r2SCAN predicts that NaReSiO<sub>6</sub> (P-1) has a unit cell volume of 1083 Å³ and a number of formula units Z of 8.

MS2 predicts that rock-salt LiCl has a unit cell volume (Z = 4) of 131.5 Å³.

HSEsol predicts that Ti<sub>2</sub>NbGa<sub>2</sub> (P4/mbm) has a unit cell volume of 158.3 Å³ and a number of atoms in the cell of 10.

LDA gives NbSi<sub>7</sub>C<sub>8</sub> (P3m1) a unit cell volume of 170.4 Å³ and a number of formula units Z of 1.